Simulation summary

Crystal & Space group & Functional & Result \\
\hline
Ag2SeO2 & R-3m, No. 166 & r²SCAN & volume of the conventional unit cell (hexagonal axes, 45 atoms) 833.9 Å³; volume per atom 18.53 Å³ \\
PuYCaO6 & P-31c, No. 163 & r2SCAN+U & volume of the conventional unit cell (Z = 2) 266.2 Å³ \\
Ir2RhTa & P4/mmm, No. 123 & DFT-LDA & volume of the conventional unit cell 56.99 Å³; number of atoms in the cell 4 \\
Y2GeSi & P21/m, No. 11 & r²SCAN & volume of the conventional unit cell 177.8 Å³; number of formula units Z 2 \\